cubic Mo<sub>2</sub>CaO<sub>4</sub> (Fd-3m, No. 227) / PBEsol+U / ion-clamped dielectric constant: 4.48 / ionic permittivity: 4.91 / n: 2.12 / double refraction: 0.000 / reflectance in the transparent region below the gap: 0.128 / electronic contribution to the polarizability: 12.1 Å³ per formula unit